DFT results

## triclinic S4Tl4Zr (#2)
DFT-r2SCAN results
r2SCAN gap without the coupling: 1.80 eV

## trigonal Al2Br8InNa (#164)
DFT-r2SCAN results
r2SCAN gap without the coupling: 3.89 eV

## rhombohedral HfI6Tl2 (#148)
DFT-r2SCAN results
r2SCAN gap without the coupling: 2.39 eV

## pyrochlore Lu2Ti2O7 (Fd-3m)
DFT-r2SCAN results
r2SCAN gap without the coupling: 3.07 eV

## monoclinic AgSeTeY (#4)
DFT-r2SCAN results
r2SCAN gap without the coupling: 1.06 eV

## Rb2Pt3Se4 (Fmmm)
DFT-r2SCAN results
r2SCAN gap without the coupling: 1.19 eV

## trigonal Cl2GeLaY (#156)
DFT-r2SCAN results
r2SCAN gap without the coupling: 0.46 eV

## orthorhombic BrPSi (#31)
DFT-r2SCAN results
r2SCAN gap without the coupling: 2.32 eV

## tetragonal F6Li2Sn (#136)
DFT-r2SCAN results
r2SCAN gap without the coupling: 6.22 eV

## monoclinic BaSeTe (#5)
DFT-r2SCAN results
r2SCAN gap without the coupling: 0.74 eV

## CaGeO3 (P-1)
DFT-r2SCAN results
r2SCAN gap without the coupling: 4.12 eV

## monoclinic As3Cd2PSn2 (#5)
DFT-r2SCAN results
r2SCAN gap without the coupling: 0.19 eV

## AgAsF6 (P-31c)
DFT-r2SCAN results
r2SCAN gap without the coupling: 2.87 eV

## monoclinic C4H8Br2O2Zn (#14)
DFT-r2SCAN results
r2SCAN gap without the coupling: 5.05 eV

## triclinic C7H5ClN2O2 (#2)
DFT-r2SCAN results
r2SCAN gap without the coupling: 2.26 eV

## triclinic Li8O11Ti4 (#1)
DFT-r2SCAN results
r2SCAN gap without the coupling: 0.64 eV

## tetragonal Ba2O5Se (#107)
DFT-r2SCAN results
r2SCAN gap without the coupling: 2.60 eV

## triclinic Ca4GeO20Si3Ti4 (#1)
DFT-r2SCAN results
r2SCAN gap without the coupling: 3.40 eV

## SrC4O4·3H2O (P-1)
DFT-r2SCAN results
r2SCAN gap without the coupling: 2.91 eV